Crystal, Space group, Case, Functional, Surface semilocal ionisation energy [eV], Surface semilocal electron affinity [eV]
U2B2O8(SeO3), P-1, (100) surface, r2SCAN+rVV10, 7.33, 5.53